r²SCAN gives Mn2ScB6 in #71 a volume of the unit cell of 156.8 Å³ and a number of atoms in the cell of 18. PBEsol predicts that TaSiC2 in #186 has a volume of the unit cell (8 atoms) of 97.63 Å³. PBEsol predicts that CuTh2 in #140 has a volume of the unit cell (12 atoms) of 292.5 Å³. PET-OMAD-S (machine-learned potential) predicts that ruthenium monosilicide (RuSi) in #62 has a volume of the unit cell of 105.8 Å³ and a number of atoms in the cell of 8. rVV10 predicts that CoLaGe3 in #107 has a volume of the unit cell of 195.4 Å³, a number of atoms in the cell of 10 and a volume per atom of 19.54 Å³. HSE06 gives Cu4Ag3LiBa4As8 in #121 a volume of the unit cell of 854.9 Å³ and a number of atoms in the cell of 40. PBEsol predicts that TiNiAl6 in C2/m has a volume of the unit cell of 236.9 Å³ and a number of formula units Z of 2. rVV10 gives SnZrS4 in #10 a volume of the unit cell of 140.8 Å³ and a number of formula units Z of 1. HSE06 predicts that CoW5 in #65 (remark: doubtful) has a volume of the unit cell (12 atoms) of 182.9 Å³. PBEsol gives Pd2CaP4 in #139 a volume of the unit cell (14 atoms) of 260.1 Å³. r²SCAN+U gives VGaMgO4 in #91 a volume of the unit cell (Z = 4) of 288.4 Å³. LDA predicts that scheelite thorium orthogermanate has a volume of the unit cell of 299.8 Å³, a number of atoms in the cell of 24 and a volume per atom of 12.49 Å³. r²SCAN gives HfWRu in Cmmm a volume of the unit cell (Z = 52) of 2576 Å³. r²SCAN gives Ga8RhSc2 in #123 a volume of the unit cell of 184.9 Å³ and a number of atoms in the cell of 11. vdW-DF predicts that Al3Ga2RuSc3 in #189 has a volume of the unit cell (9 atoms) of 166.9 Å³. r²SCAN gives B3 aluminum monophosphide a volume of the unit cell of 163.9 Å³ and a number of atoms in the cell of 8. rVV10 gives BaLiB9O15 in #167 a volume of the unit cell (hexagonal axes, 156 atoms) of 1814 Å³. SevenNet-0+D3(BJ) (machine-learned potential) predicts that Sr3In3Ge2TaO14 in #150 has a volume of the unit cell of 347.4 Å³ and a number of atoms in the cell of 23. CHGNet 0.3.0 (machine-learned potential) predicts that MnGeO3 in Cmcm (remark: not the ground state) has a volume of the unit cell of 201.4 Å³ and a number of formula units Z of 4. rev-vdW-DF2 predicts that Ti3Se4Te2 in #164 has a volume of the unit cell (9 atoms) of 207.9 Å³. PBE gives Nb2SrBaO6 in #225 a volume of the unit cell of 546.7 Å³, a number of formula units Z of 4 and a volume per atom of 13.67 Å³. PBEsol predicts that barium molybdate(VI) (BaMoO4) in #11 has a volume of the unit cell (Z = 2) of 202.8 Å³. PET-OMat-S (machine-learned potential) gives ZnCuMn3Hf in #160 a volume of the unit cell (hexagonal axes) of 238.4 Å³, a number of atoms in the cell of 18 and a volume per atom of 13.24 Å³. SevenNet-0 (machine-learned potential) predicts that AlBAs2 in #12 has a volume of the unit cell of 285.9 Å³ and a number of atoms in the cell of 16.